Computed values

compound  space group  case  method  remark  result
La₃YCu₂O₈  P4mm  -  r²SCAN+U  -  Vzz(Y) 4.48 ×10²¹ V/m²; yttrium electric field gradient (EFG) asymmetry parameter 0.00
ThNF  R-3m  -  optPBE-vdW  -  frequency of the lowest Γ-point optical mode (negative values denote imaginary frequencies) 96.18 cm-1
TmMn4Al8  I4/mmm  -  r²SCAN  metallic, and in good metals electrons carry most of the heat  Pugh's ratio B/G 1.15; longitudinal speed of sound 6.46 km s⁻¹; transverse sound velocity 4.10 km s⁻¹; mean sound velocity vm 4.50 km s⁻¹; Debye temperature TD 540 K; minimum lattice thermal conductivity 1.3 W/m-K
Mn3Cr2Nb(PO4)6  P1  -  r²SCAN+U  -  magnetic moment 0.00 μB/atom
zirconium dodecaboride (100) [Fm-3m]/tin monoxide (001) [P4/nmm] interface  -  -  r²SCAN+rVV10  this method failed a lab check: work of separation  ideal work of separation 1.24 J/m²
Bi4MnFe3O12  P1  -  r²SCAN+U  -  elastic shear modulus 45.8 GPa; Young's modulus of elasticity 120 GPa; lateral contraction ratio ν 0.31; calculated density 8.27 g/cm³; bulk modulus −V(∂P/∂V) 98.7 GPa; universal anisotropy index A^U 2.0
C₁₈H₅₄B₂P₂Si₄  P-1  -  r²SCAN+rVV10  -  formation enthalpy -0.21 eV atom⁻¹
KInSnCl₆  P312  -  r²SCAN+rVV10  -  per-atom electron population of the occupied K(3p) states 6.0; DOS-weighted average of E − E_VBM over occupied K 3p states -12.32 eV; per-atom electron population of the occupied In(5s) states 0.8; DOS-weighted average of E − E_VBM over occupied In 5s states -7.09 eV; per-atom electron population of the occupied In(5p) states 1.4; per-atom electron population of the occupied Sn(5s) states 2.0
Ba2CrNbO6  P63/mmc  at 600 K  r²SCAN+U  -  lattice heat conductivity 2.8 W/m-K; isotopically pure lattice thermal conductivity 2.8 W/m-K; κ_lat (grain size 100 nm) 2.3 W/m-K; phononic thermal diffusivity 0.97 mm²/s; volumetric specific heat at constant volume 2.88 MJ/(m³ K); anharmonic phonon linewidth as a percentage of phonon frequency (weighted by heat capacity) 3.7
ScZrN₂  P4/mmm  -  r²SCAN  -  mean linear thermal expansion coefficient at room temperature within the full quasi-harmonic approximation (r2SCAN) 6.8 ×10⁻⁶ K⁻¹; absolute ratio of negative- to positive-Grüneisen mode contributions to thermal expansion at room temperature, calculated with r²SCAN 0.00 %
MnGaAlS₄  P3m1  -  r²SCAN+rVV10  -  calculated density 3.24 g/cm³; formation energy with respect to competing phases 33 meV atom⁻¹; atomization energy per atom 4.27 eV atom⁻¹
Ti₇Sn₃H₂  Cmmm  -  r²SCAN  the magnetic order is undecided  maximum atomic magnetic moment μ_max 0.51 Bohr magnetons; Js 0.00 T; modulus of the electron spin polarization P(EF) 0.00 %; energy by which FM order is favored over the best competing order -3 meV per magnetic atom
AgReBr₆  R-3  -  r²SCAN+rVV10  -  local magnetic moment on Re 1.43 Bohr magnetons
CaIrGe₂  Cmcm  -  r²SCAN  -  calculated density 8.24 g/cm³; formation energy with respect to competing phases 53 meV atom⁻¹; atomization energy per atom 4.86 eV atom⁻¹; DOS at the Fermi level 0.40 per eV per atom
CaFe2O4-type SrSc₂O₄  -  hole transport  HSE06 + SOC  -  thermoelectric power (TEP) at room temperature with doping of 1e+18 per cubic centimetre 666 μV K⁻¹; thermoelectric power (TEP) at room temperature with doping of 1e+19 per cubic centimetre 468 μV K⁻¹; thermoelectric power (TEP) at room temperature with doping of 1e+20 per cubic centimetre 276 μV K⁻¹; thermoelectric power (TEP) at room temperature with doping of 1e+21 per cubic centimetre 104 μV K⁻¹
trirutile Bi₂MgO₆  -  Li_{Mg} defect  r²SCAN with HSE06 band edges  further charges may be stable  transition level ε(-/+) measured from the VBM 0.78 eV